{"compound": "tetragonal rutile tin(IV) oxide", "system": "Ga-F pair (Ga(Sn)–F(O))", "method": "HSE06", "binding energy of the complex (p-type limit, EF = Ev, > 0 is attractive) [eV]": 0.13, "binding energy of the complex (EF = Ev + Eg/2, > 0 is attractive) [eV]": 0.79, "binding energy of the complex (n-type limit, EF = Ec, > 0 is attractive) [eV]": 0.79, "binding energy of the complex (neutral defects, > 0 is attractive) [eV]": 2.95}
{"compound": "orthorhombic Sc4Al3Si", "space_group": "#25", "method": "r2SCAN", "Im ε_inter at ħω = 3 eV": 9.1, "Im ε_inter at ħω = 5 eV": 10}
{"compound": "trigonal Sr3Cu2Zn2As4", "space_group": "#164", "system": "+2.4% biaxial strain in the (0001) plane", "method": "r2SCAN", "density of states within about 0.4 eV of the Fermi energy [states/eV per atom]": 0.029, "strain-induced change in total energy [meV per atom]": 11.41, "average in-plane normal stress (+ tensile, − compressive) [GPa]": 3.296}
{"compound": "cubic HfO2", "space_group": "Fm-3m", "method": "r2SCAN", "εs": 34.8, "observed": "static permittivity 22 (single crystal, 298 K, stabilized with 15% yttria)"}
{"compound": "Li5Ni3Sn2O10", "space_group": "P-1", "method": "r2SCAN+U", "calculated energy gap [eV]": 0.37}
{"compound": "MgCd2Zn2Se5", "space_group": "Imm2", "method": "PET-OMat-S (machine-learned potential)", "wavenumber of the lowest-lying optical phonon at the Brillouin zone centre (negative if imaginary) [cm^-1]": 37.07, "orientation-averaged phonon thermal conductivity at 300 K [W/m·K]": 5.308, "isotropic average of the lattice thermal conductivity tensor at 300 K in the absence of isotopic disorder [W/m·K]": 5.433}
{"compound": "Pbca HfO2(001) on R-3m B(01-12)", "method": "r2SCAN+rVV10 with HSE06 band edges", "ΔEv (HfO2 relative to B) [eV]": -3.67, "ΔEc (HfO2 relative to B) [eV]": 0.28}
{"compound": "orthorhombic K2PrBr5", "space_group": "#62", "method": "r2SCAN+rVV10", "remark": "4f levels left out", "E above hull [meV per atom]": 0.0, "crystal density [g cm⁻³]": 4.07}
{"compound": "Cmce LaOS(201) on P3121 Te(10-10)", "method": "r2SCAN+rVV10", "work of separation [J/m²]": 0.37, "d_min (film–substrate) [Å]": 2.59, "interface dipole potential [eV]": -0.38}
{"compound": "orthorhombic Y4PTe3", "space_group": "#65", "method": "r2SCAN+rVV10", "Im ε_inter at ħω = 3 eV": 5.0, "Im ε_inter at ħω = 5 eV": 9.5}
{"compound": "monoclinic Yb5Pd2", "space_group": "#15", "method": "r2SCAN", "mean atoms-in-molecules (AIM) basin volume for Yb [Å^3]": 23.5, "mean atoms-in-molecules (AIM) basin volume for Pd [Å^3]": 36.8}
{"compound": "monoclinic Pt7Zn3", "space_group": "#12", "method": "r2SCAN", "reflectivity for light of wavelength 450 nm [%]": 62, "reflectivity for light of wavelength 550 nm [%]": 62, "reflectivity for light of wavelength 633 nm [%]": 63, "reflectivity for light of wavelength 650 nm [%]": 63}